At the HSEsol level, Sr2Zr7O16 (R-3) shows a magnetization M of 0.00 μB per atom.
At the r²SCAN+U level, CuCrTeO₆ (Pnn2, #34) shows a magnetization M of 0.11 μB per atom.
According to r2SCAN, the Ti-Mn-Ru compound Ti₂MnRu (P4/mmm, #123) has a magnetization M of 0.17 μB per atom.
According to LAK, the Fe-Ir-Cu compound FeIr₆Cu (P4/mmm, #123) has a magnetization M of 0.73 μB per atom.
At the r²SCAN+rVV10 level, zinc nickel sulfide (ZnNi₃S₄) (C2, #5) shows a magnetization M of 0.00 μB per atom.
At the HISS level, Na2NiPbO4 (P2/m) shows a magnetization M of 0.25 μB per atom.
At the r2SCAN level, yttrium iridium boride (Y₂Ir₆B) (Fm-3m, #225) shows a magnetization M of 0.00 μB per atom.
According to r2SCAN, Cu(N2)(AsF6) (P212121) has a magnetization M of 0.00 μB per atom.
At the r2SCAN level, the Sc-Fe-Al compound Sc₂FeAl₃ (P6₃/mmc, #194) shows a magnetization M of 0.00 μB per atom.
At the r²SCAN+U level, nickel indium oxide (Ni₂In₂O₅) (C2/m, #12) shows a magnetization M of 0.00 μB per atom.
According to r²SCAN+U, cobalt iron oxide (Co₃FeO₈) (Cc, #9) has a magnetization M of 0.08 μB per atom.
According to r2SCAN, Mn2CoAs3 (R-3m) has a magnetization M of 1.37 μB per atom.